Cd2Ge2As3P (C2), C on As's site, site 4c at 0.25 0.26 0.72, in the growth that favours it most by r2SCAN+rVV10 with HSE06 band edges -> E_form (EF at midgap) 2.39 eV
In2TeSe4 (I4/m), Ni on Te's site, in the growth that favours it most by r2SCAN+rVV10 with HSE06 band edges (remark: further charges may be stable) -> E_form (EF at midgap) 1.01 eV
calcium fluoride (Fm3̄m), yttrium-on-calcium substitution, optimal growth conditions for forming the defect by r2SCAN with HSE06 band edges (remark: further charges may be stable) -> E_form (EF at midgap) -2.65 eV
MgCdSe₂ (P3m1), antisite magnesium on the cadmium sublattice, optimal growth conditions for forming the defect by r2SCAN+rVV10 with HSE06 band edges -> E_form (EF at midgap) -0.01 eV
Ba2Si3O8 (P21/c), O vacancy, site 4e at 0.23 0.23 0.48, in the growth that favours it most by r2SCAN with HSE06 band edges (remark: further charges may be stable) -> E_form (EF at midgap) 1.20 eV
Nb₂PS₁₀ (P2₁2₁2), oxygen-on-sulfur substitution, 4c site at fractional coordinates (0.19, 0.72, 0.07), growth optimized for forming this defect by r2SCAN+rVV10 with HSE06 band edges -> E_form (EF at midgap) 0.60 eV
BaGe₂As₂ (P4₂mc), oxygen-on-arsenic substitution, optimal growth conditions for forming the defect by r2SCAN+rVV10 with HSE06 band edges -> E_form (EF at midgap) 1.89 eV
BiCuW2O8 (P-1), interstitial O, in the growth that favours it most by r2SCAN with HSE06 band edges (remark: further charges may be stable) -> E_form (EF at midgap) 0.50 eV
CuIn₃P₂Te₂ (P4̄m2), tellurium vacancy, optimal growth conditions for forming the defect by r2SCAN+rVV10 with HSE06 band edges -> E_form (EF at midgap) 1.45 eV
Ba₅SrO₆ (C2/m), strontium vacancy, optimal growth conditions for forming the defect by r2SCAN with HSE06 band edges (remark: further charges may be stable) -> E_form (EF at midgap) 0.26 eV
CsErZnSe₃ (Cmcm), barium-on-cesium substitution, optimal growth conditions for forming the defect by r2SCAN+rVV10 with HSE06 band edges -> E_form (EF at midgap) 0.53 eV
K3Na2SnP3 (Cmce), interstitial P, in the growth that favours it most by r2SCAN+rVV10 with HSE06 band edges (remark: further charges may be stable) -> E_form (EF at midgap) 1.26 eV
Be₅Te₃Se₂ (I4̄m2), lithium-on-beryllium substitution, Wyckoff 2a (0, 0, 0), at the chemical potential limit that most favors the defect by r2SCAN with HSE06 band edges -> E_form (EF at midgap) -0.20 eV
RbLaW2O8 (C2/m), Ba on Rb's site, in the growth that favours it most by r2SCAN with HSE06 band edges (remark: further charges may be stable) -> E_form (EF at midgap) -0.89 eV
Al₂BiSb (I4̄2d), terbium-on-aluminum substitution, optimal growth conditions for forming the defect by r2SCAN+rVV10 with HSE06 band edges -> E_form (EF at midgap) 1.91 eV
La₄Zr₃O₁₂ (P1), chlorine-on-oxygen substitution, Wyckoff 1a (0.66, 0.49, 0.18), at the chemical potential limit that most favors the defect by r2SCAN with HSE06 band edges -> E_form (EF at midgap) 0.44 eV